{"compound": "KAgCO3", "space_group": "Ibca", "method": "DFT (r2SCAN)", "rms displacement along one axis at 298 K (K) [Å]": 0.126, "rms displacement along one axis at 298 K (Ag) [Å]": 0.127, "rms displacement along one axis at 298 K (C) [Å]": 0.109, "rms displacement along one axis at 298 K (O) [Å]": 0.129}
{"compound": "Y2NiIr2", "space_group": "Immm", "method": "DFT (r2SCAN)", "colour CIELAB (L*)": 77, "colour CIELAB (a*)": 2, "colour CIELAB (b*)": 0.00, "colour CIELAB (C*)": 2}
{"compound": "PdRh2", "space_group": "I4/mmm", "method": "DFT-PBEsol", "resistivity at 300 K [μΩ cm]": 10}
{"compound": "orthorhombic GeS2", "space_group": "Fdd2", "system": "interstitial H", "method": "r2SCAN+rVV10 with HSE06 band edges", "zero phonon line (hole capture at charge -1) [eV]": 1.86, "relaxation energy (hole capture at charge -1) [eV]": 0.65, "emission peak if radiative (hole capture at charge -1) [eV]": 1.20, "emission width at 300 K (hole capture at charge -1) [eV]": 0.46}
{"compound": "ScInS2", "space_group": "R-3m", "method": "DFT-PBEsol", "volume [Å³ per atom]": 22}
{"compound": "BaAl2Ti2O8", "space_group": "P-3", "system": "holes", "method": "HSE06 + spin-orbit coupling", "highest power factor over relaxation time (300 K) [×10¹⁰ W/(m K² s)]": 21, "highest power factor over relaxation time (600 K) [×10¹⁰ W/(m K² s)]": 28, "highest power factor over relaxation time (900 K) [×10¹⁰ W/(m K² s)]": 27}
{"compound": "Zr4CuSnC2", "space_group": "P-6m2", "method": "DFT (r2SCAN)", "volume [Å³ per atom]": 17}
{"compound": "Si6MoWCo4", "space_group": "I4/mmm", "method": "hybrid DFT (HSE06)", "volume [Å³ per atom]": 11}
{"compound": "Sr2CaSe3", "space_group": "P-3m1", "system": "holes", "method": "r2SCAN + spin-orbit coupling", "Seebeck coefficient at 900 K (doping 1e+18 per cm³) [μV/K]": 646, "Seebeck coefficient at 900 K (doping 1e+19 per cm³) [μV/K]": 448, "Seebeck coefficient at 900 K (doping 1e+20 per cm³) [μV/K]": 255, "Seebeck coefficient at 900 K (doping 1e+21 per cm³) [μV/K]": 100}
{"compound": "Ta3Ni", "space_group": "Pm-3n", "method": "SevenNet-l3i5 (machine-learned potential)", "remark": "without LO-TO splitting", "top optical phonon [cm⁻¹]": 213}
{"compound": "HfGe2O6", "space_group": "C2/c", "method": "DFT (r2SCAN)", "elastic constant (C11) [GPa]": 146, "elastic constant (C12) [GPa]": 73.1, "elastic constant (C13) [GPa]": 42.6, "elastic constant (C22) [GPa]": 160, "elastic constant (C23) [GPa]": 57.8, "elastic constant (C33) [GPa]": 162}
{"compound": "F-43m CdTe(110) on Pm-3m SrTiO3(110)", "method": "r2SCAN+rVV10 with HSE06 band edges", "valence offset (film less substrate) [eV]": 2.20, "conduction offset (film less substrate) [eV]": 0.153}
{"compound": "Cu2Au7Ga2", "space_group": "C2/m", "method": "DFT (r2SCAN)", "plasma frequency [eV]": 5.98, "rms Fermi velocity [×10⁵ m/s]": 8.58, "resistivity times mean free path [×10⁻¹⁶ Ω m²]": 12.4, "lowest plasma frequency [eV]": 5.68, "highest plasma frequency [eV]": 6.21, "resistivity times mean free path along best axis [×10⁻¹⁶ Ω m²]": 11.8}
{"compound": "Sc2InN", "space_group": "P63/mmc", "method": "DFT (r2SCAN)", "electron phonon coupling lambda": 0.34, "three lowest branches share of lambda [%]": 22, "superconducting temperature [K]": 0.00, "superconducting temperature anisotropic [K]": 0.22, "Sommerfeld coefficient with phonon enhancement [mJ/(K² mol of formula units)]": 6.9, "states of both spins at Fermi level [per eV per atom]": 0.55}
{"compound": "Al2Rh4O9", "space_group": "P321", "method": "hybrid DFT (HSE06)", "volume [Å³ per atom]": 10}
{"compound": "Mn2Ga5", "space_group": "P4/mbm", "method": "DFT (r2SCAN)", "electrons per atom (filled shells, Mn 3d)": 5.8, "band centre from the Fermi level (filled shells, Mn 3d) [eV]": -2.40, "electrons per atom (filled shells, Ga 4s)": 1.0, "band centre from the Fermi level (filled shells, Ga 4s) [eV]": -6.99, "electrons per atom (filled shells, Ga 4p)": 2.2, "band centre from the Fermi level (filled shells, Ga 4p) [eV]": -4.21}